With DFT-LDA, we obtain for FeIrAs (P-62m) a cell volume of 123.8 Å³ and a number of formula units Z of 3.
Calculations on MgSnO2 (P4mm) with DFT-LDA yield a unit-cell volume of 243.4 Å³ and a number of formula units Z of 4.
With DFT (PBE), we obtain for Pb2HgB2O6 (R-3m) a unit cell volume (hexagonal axes, Z = 3) of 458.8 Å³ and a volume per atom of 13.90 Å³.
With BLYP, we obtain for TiRh7 (Fm-3m) a conventional cell volume of 476.2 Å³ and a number of atoms in the cell of 32.
Calculations on Na3AgS2 (Ibam) with r2SCAN meta-GGA yield a volume of the conventional unit cell (Z = 4) of 553.0 Å³.
With DFT-LDA, we obtain for GeSi3 (I-42d) a unit cell volume (16 atoms) of 321.0 Å³.
With DFT (PBE), we obtain for rocksalt magnesium sulfide a cell volume V (8 atoms) of 143.3 Å³.
Calculations on Sc3Fe2Cu (P4/mmm) with r2SCAN meta-GGA yield a volume of the unit cell of 93.95 Å³ and a number of formula units Z of 1.
Calculations on Tm3NbO7 (Amm2) with DFT (PBE) yield a unit-cell volume of 287.1 Å³ and a number of atoms in the cell of 22.
Calculations on Ca2CoPdN (P4/mmm) with r2SCAN meta-GGA yield a unit cell volume (5 atoms) of 88.20 Å³ and a volume per atom of 17.64 Å³.
Calculations on Hf2V2SiGe (Cmmm) with MACE-MPA-0 (machine-learned potential) yield a cell volume V of 391.2 Å³, a number of atoms in the cell of 24 and a volume per atom of 16.30 Å³.
Calculations on double perovskite strontium copper tungstate with r2SCAN meta-GGA yield a volume of the conventional unit cell of 248.2 Å³ and a number of formula units Z of 2.
With r2SCAN+D3(BJ), we obtain for H2AlCl5 (P1) a unit cell volume of 181.9 Å³ and a number of atoms in the cell of 8.
With DFT (PBEsol), we obtain for WTiSn2Te8 (C2/m) a unit-cell volume of 725.2 Å³ and a number of formula units Z of 2.
With SevenNet-0 (machine-learned potential), we obtain for HfZr3C4 (Pm-3m) a unit-cell volume of 104.2 Å³, a number of formula units Z of 1 and a volume per atom of 13.02 Å³.
Calculations on MnSn2 (manganese distannide) (I4/mcm) with r2SCAN+rVV10 yield a volume of the conventional unit cell of 247.8 Å³ and a number of atoms in the cell of 12.
With r2SCAN meta-GGA, we obtain for ScRh2Sn2 (Pmmn) a volume of the unit cell of 191.6 Å³, a number of formula units Z of 2 and a volume per atom of 19.16 Å³.
With r2SCAN+D3(BJ), we obtain for WMoS4 (P-6m2) a volume of the conventional unit cell of 107.6 Å³ and a number of atoms in the cell of 6.
With DFT (PBE), we obtain for TiWAl2Co2 (Pm) a unit cell volume (12 atoms) of 161.2 Å³.
With r2SCAN meta-GGA, we obtain for Ti3Ir8Ga (P4/mmm) a unit cell volume (Z = 1) of 171.1 Å³.
Calculations on HfV4O6 (P-31m) with r2SCAN+U yield a unit cell volume (Z = 1) of 119.1 Å³ and a volume per atom of 10.83 Å³.
With WC, we obtain for HfTaVN3 (P3m1) a unit cell volume of 61.41 Å³ and a number of atoms in the cell of 6.
With r2SCAN meta-GGA, we obtain for CsK2Cd3P3 (P63/mcm) a volume of the conventional unit cell (Z = 2) of 536.6 Å³.
Calculations on Hf3NbN3 (R3m) with SevenNet-0 (machine-learned potential) yield a cell volume (hexagonal axes, 21 atoms) of 277.4 Å³.